1. cubic AlNb<sub>3</sub>N<sub>4</sub> [Pm-3m, no. 221]: r²SCAN conventional cell volume (Z = 1) 83.20 Å³
2. trigonal Fe<sub>2</sub>VS<sub>4</sub> [P-3m1, no. 164]: r²SCAN conventional cell volume 137.8 Å³, number of formula units Z 1
3. tetragonal CoRh<sub>2</sub>Ir [I-4m2, no. 119]: r²SCAN conventional cell volume 106.6 Å³, number of atoms in the cell 8, volume per atom 13.32 Å³
4. TlCdCl3 [Pnma]: r²SCAN conventional cell volume (20 atoms) 533.6 Å³, volume per atom 26.68 Å³
5. trigonal MgPb<sub>2</sub>Se<sub>3</sub> [P-3m1, no. 164]: GGA-PBEsol conventional cell volume (Z = 2) 308.4 Å³
6. tetragonal Na<sub>2</sub>CdSnSe<sub>4</sub> [I-42m, no. 121]: MACE-MPA-0 (machine-learned potential) conventional cell volume 423.9 Å³, number of atoms in the cell 16
7. rhombohedral AuSn<sub>2</sub>Bi [R-3m, no. 166]: GGA-PBEsol conventional cell volume (hexagonal axes, 12 atoms) 325.3 Å³
8. monoclinic Sc<sub>2</sub>Al<sub>3</sub>InTe<sub>8</sub> [C2/m, no. 12]: r²SCAN conventional cell volume 851.2 Å³, number of formula units Z 2
9. AgScUSe4 [Imma]: r2SCAN+rVV10 conventional cell volume 747.3 Å³, number of atoms in the cell 28
10. trigonal Al<sub>3</sub>As<sub>2</sub>Sb [P31m, no. 157]: PET-OMat-S+D3(BJ) (machine-learned potential) conventional cell volume (Z = 2) 297.2 Å³
11. Zn4STe2Se [Pmm2]: DFT-LDA conventional cell volume 185.5 Å³, number of atoms in the cell 8
12. monoclinic BaLa<sub>2</sub>Ga<sub>2</sub>As<sub>4</sub> [C2/c, no. 15]: r²SCAN conventional cell volume 995.8 Å³, number of formula units Z 4
13. TmPtCu3In [R3m]: r²SCAN conventional cell volume (hexagonal axes, Z = 3) 283.7 Å³
14. Nb6PtAu [Pm-3]: r²SCAN conventional cell volume (Z = 1) 140.2 Å³, volume per atom 17.52 Å³
15. tetragonal WTaPd<sub>4</sub> [P4/mmm, no. 123]: EAM (force field) (remark: doubtful: it relaxed to a cell whose proportions differ from the given one's by over 8%) conventional cell volume 96.33 Å³, number of atoms in the cell 6
16. orthorhombic Cd<sub>3</sub>TeSe<sub>2</sub> [Fdd2, no. 43]: r2SCAN+rVV10 conventional cell volume (96 atoms) 2910 Å³
17. rhombohedral KAl<sub>2</sub>NbO<sub>6</sub> [R3, no. 146]: r²SCAN conventional cell volume (hexagonal axes) 316.1 Å³, number of atoms in the cell 30, volume per atom 10.54 Å³
18. tetragonal RbMg<sub>4</sub>P<sub>2</sub>Sb [P4/mmm, no. 123]: GGA-PBEsol conventional cell volume 211.1 Å³, number of atoms in the cell 8
19. tetragonal Ta<sub>4</sub>S<sub>9</sub>Br<sub>8</sub> [I4mm, no. 107]: r2SCAN+rVV10 conventional cell volume (Z = 2) 1134 Å³
20. Sr2CrCoO6 [P4/mmm]: PET-OMat-S (machine-learned potential) conventional cell volume (Z = 1) 115.7 Å³
21. tetragonal BiSbO<sub>4</sub> [I4<sub>1</sub>/a, no. 88]: GGA-PBE conventional cell volume 337.8 Å³, number of atoms in the cell 24
22. cubic BaSnO3 [Pm-3m]: PET-OMAD-S (machine-learned potential) conventional cell volume 70.23 Å³, number of atoms in the cell 5
23. cubic Hf<sub>3</sub>TiCN<sub>3</sub> [Pm-3m, no. 221]: r2SCAN+SOC conventional cell volume 91.07 Å³, number of atoms in the cell 8, volume per atom 11.38 Å³
24. monoclinic Sr<sub>8</sub>Mn<sub>8</sub>O<sub>21</sub> [P2/m, no. 10]: r2SCAN+U conventional cell volume (Z = 1) 453.6 Å³
25. monoclinic potassium silver indium chloride K2AgInCl6 [P21/c, #14]: r2SCAN+rVV10 conventional cell volume (20 atoms) 517.8 Å³
26. Al4N3P [Pm]: PET-MAD-S 1.6 (machine-learned potential) conventional cell volume (8 atoms) 99.98 Å³, volume per atom 12.50 Å³
27. hexagonal Ca<sub>3</sub>Sb<sub>2</sub>P [P-62m, no. 189]: TM conventional cell volume (Z = 2) 347.5 Å³
28. tetragonal FeCo<sub>5</sub>Zn<sub>2</sub> [I4/mmm, no. 139]: DFT-LDA conventional cell volume (16 atoms) 171.0 Å³
29. rhombohedral LiYbTe<sub>2</sub> [R-3m, no. 166]: HSE conventional cell volume (hexagonal axes) 331.2 Å³, number of atoms in the cell 12
30. PdGeS [Pca21]: r2SCAN+rVV10 conventional cell volume 204.7 Å³, number of formula units Z 4, volume per atom 17.06 Å³
31. RuPtAl2 [P4/mmm]: HSE conventional cell volume 53.99 Å³, number of formula units Z 1, volume per atom 13.50 Å³
32. Na6SbPS8 [P-4]: GGA-PBE conventional cell volume (16 atoms) 368.4 Å³, volume per atom 23.03 Å³